formula, symmetry, system, theory, remark, result
rhombohedral ordered Hg0.5Cd0.5Te0.5Se0.5, "R3m, rhombohedral", "cadmium vacancy defect (VCd), at the defect's most favorable μ limit", r²SCAN+rVV10 with HSE06 band edges, -, formation energy with Fermi level at valence band top (charge 0) 1.33 eV; formation energy with Fermi level at valence band top (charge -1) 1.36 eV; formation energy with Fermi level at valence band top (charge -2) 1.46 eV
Te4O9, R-3, "N on O's site, site 18f at 0.03 0.77 0.55, in equilibrium with the phases into which the crystal would decompose", r²SCAN+rVV10 with HSE06 band edges, further charges may be stable, formation energy with Fermi level at valence band top (charge +3) 1.16 eV; formation energy with Fermi level at valence band top (charge +2) 1.91 eV; formation energy with Fermi level at valence band top (charge +1) 3.23 eV; formation energy with Fermi level at valence band top (charge 0) 4.72 eV; formation energy with Fermi level at valence band top (charge -1) 6.18 eV
Mg5ZnO6, C2/m, "F on O's site, site 8j at 0.25 0.17 0.25, in the growth that favours it most", r²SCAN with HSE06 band edges, further charges may be stable, formation energy with Fermi level at valence band top (charge +1) -2.27 eV; formation energy with Fermi level at valence band top (charge -1) 8.98 eV
Er2Ge2O7, P41212, "interstitial H, in the growth that favours it most", r²SCAN with HSE06 band edges, -, formation energy with Fermi level at valence band top (charge +1) -2.44 eV; formation energy with Fermi level at valence band top (charge -1) 6.05 eV